Calculated properties

crystal; space group; theory; ⟨q_Bader⟩(Ba) [e]; ⟨q_Bader⟩(Ca) [e]; ⟨q_Bader⟩(Sb) [e]; ⟨q_Bader⟩(S) [e]
Ba2Ca2Sb2S; I4/mmm; r2SCAN+rVV10; 1.34; 1.42; -1.99; -1.54